Simulation summary

SrCaAs2O7 (space group C2) was studied in r²SCAN+rVV10, where its unit cell volume (22 atoms) equals 329.8 Å³. Within r²SCAN+rVV10, Zn2(NH2)F3 (space group #5) is found to have a unit cell volume (Z = 2) of 155.7 Å³. Within r2SCAN meta-GGA, Tl4V2O7 (space group #164) is found to have a unit cell volume (13 atoms) of 237.5 Å³. Within r²SCAN+rVV10, C16H10F4O2S2 (space group C2/c) is found to have a unit cell volume of 1478 Å³, a number of atoms in the cell of 136 and a volume per atom of 10.87 Å³. Sc2TeSe (space group #166) was studied in PET-OMAD-S (machine-learned potential), where its unit cell volume (hexagonal axes) equals 263.7 Å³ and its number of formula units Z equals 3. CsRbAuBr4 (space group #47) was studied in DFT-LDA, where its unit cell volume equals 244.4 Å³ and its number of formula units Z equals 1. Mg3Ir5B2 (space group #55) was studied in r2SCAN meta-GGA, where its unit cell volume equals 265.6 Å³ and its number of formula units Z equals 2. Within MS2, SnF2 (space group #225) is found to have a unit cell volume (Z = 4) of 194.4 Å³. Within r2SCAN meta-GGA, RhPt2Cu (space group #123) is found to have a unit cell volume (Z = 1) of 56.36 Å³. Within r2SCAN meta-GGA, Li3NiH6 (space group #225) is found to have a unit cell volume (40 atoms) of 297.2 Å³ and a volume per atom of 7.430 Å³. Ni5As (space group #12) was studied in PET-OMat-S (machine-learned potential), where its unit cell volume equals 272.3 Å³ and its number of atoms in the cell equals 24. Cs2HgSn3S8 (space group #19) was studied in BEEF-vdW, where its unit cell volume equals 1936 Å³ and its number of formula units Z equals 4.